First-principles data

| Formula | Symmetry | System | Method | Result | experiment |
|---|---|---|---|---|---|
| Cu$_2$LiCsBr$_4$ | #23 | +1% uniaxial deformation along [100], cell otherwise fixed | LDA | theoretical smallest direct gap 2.646 eV | - |
| α-Bi$_2$Mg$_3$ | #164 | - | r2SCAN+D3 | formation energy -0.32 eV per atom | formation enthalpy -36.5 kcal/mol |
| Ti$_3$Ge | #221 | - | r2SCAN | shear modulus 59 GPa; Young's modulus 153 GPa | - |
| anorpiment (As$_2$S$_3$) | - | - | r2SCAN+rVV10 | hole density of states mass 1.6 m_e; effective density of valence states at 300 K 5.3e+19 per cm³; distance to the next valence band 0.26 eV | - |